DFT results

## trigonal LaGaSn (P3m1)
DFT-r2SCAN results
magnitude of C_Q(Ga): 0.245 MHz
highest Ga NQR frequency: 0.122 MHz
EFG V_zz (Sn): -6.38 ×10²¹ V/m²
asymmetry parameter η of the Sn EFG tensor: 0.00

## Sr2Pt7AlAs3 (I-4m2)
DFT-r2SCAN results
magnitude of C_Q(Al): 1.67 MHz
highest Al NQR frequency: 0.500 MHz